crystal; symmetry; method; least pitch of two waveguides at 450 nm [nm]
Mg3WO6; P21/c; MPB, on r²SCAN with the gap of HSE06; 696